Simulation summary

Task: estimate the DFT (PBEsol) result for hexagonal niobium diboride.
Answer: mean atomic volume 9.1 Å^3/atom

Q: What does DFT (r2SCAN) give for the zirconium manganese telluride Zr7Mn2Te2 (Imm2)?
A: The shear elastic modulus is 45 GPa and the tensile modulus is 117 GPa.

Task: estimate the r2SCAN+rVV10 result for CsSrHgSb (F-43m).
Answer: volumetric mass density 6.14 g cm⁻³, energy relative to competing phases 134 meV atom⁻¹ and cohesive energy 2.22 eV/atom

Task: estimate the DFT (PBEsol) result for LaRu2Ge2 (I4/mmm).
Answer: calculated bandgap energy 0.00 eV